First-principles data

With r²SCAN+rVV10, we obtain for Ca3BiTe4 [I4/mmm] a hyperbolic spectral bandwidth Δ(ħω) of 1.63 eV and an avg. Im ε_inter for λ from 800 to 2500 nm of 0.15.
Calculations on SmNiGa4 [Cmcm] with r2SCAN meta-GGA yield a hyperbolic spectral bandwidth Δ(ħω) of 0.00 eV and an avg. Im ε_inter for λ from 800 to 2500 nm of 45.
With r²SCAN+rVV10, we obtain for BaYSe2 [R-3m] a hyperbolic spectral bandwidth Δ(ħω) of 0.00 eV and an avg. Im ε_inter for λ from 800 to 2500 nm of 2.4.
Calculations on SnBi2Te [P4/nmm] with r²SCAN+rVV10 yield a hyperbolic spectral bandwidth Δ(ħω) of 0.44 eV and an avg. Im ε_inter for λ from 800 to 2500 nm of 62.
Calculations on Ir3Te8 [R-3] with r²SCAN+rVV10 yield a hyperbolic spectral bandwidth Δ(ħω) of 0.10 eV and an avg. Im ε_inter for λ from 800 to 2500 nm of 8.6.
With r2SCAN meta-GGA, we obtain for SrPd3As2 [C2/m] a hyperbolic spectral bandwidth Δ(ħω) of 0.00 eV and an avg. Im ε_inter for λ from 800 to 2500 nm of 38.
Calculations on eta-Ti3N2 with r2SCAN meta-GGA yield a hyperbolic spectral bandwidth Δ(ħω) of 0.00 eV and an avg. Im ε_inter for λ from 800 to 2500 nm of 41.
Calculations on MgCu2Ge [Cmcm] with r2SCAN meta-GGA yield a hyperbolic spectral bandwidth Δ(ħω) of 0.00 eV and an avg. Im ε_inter for λ from 800 to 2500 nm of 31.
Calculations on Ca2Pd4AuAs3 [P-4m2] with r2SCAN meta-GGA yield a hyperbolic spectral bandwidth Δ(ħω) of 0.00 eV and an avg. Im ε_inter for λ from 800 to 2500 nm of 28.
With r2SCAN meta-GGA, we obtain for TiMnAl2 [P4/mmm] a hyperbolic spectral bandwidth Δ(ħω) of 0.00 eV and an avg. Im ε_inter for λ from 800 to 2500 nm of 31.
With r2SCAN meta-GGA, we obtain for Nb2B3 [Cmcm] a hyperbolic spectral bandwidth Δ(ħω) of 0.00 eV and an avg. Im ε_inter for λ from 800 to 2500 nm of 46.
With r2SCAN meta-GGA, we obtain for Mg5Pd2In5 [C2/m] a hyperbolic spectral bandwidth Δ(ħω) of 0.00 eV and an avg. Im ε_inter for λ from 800 to 2500 nm of 53.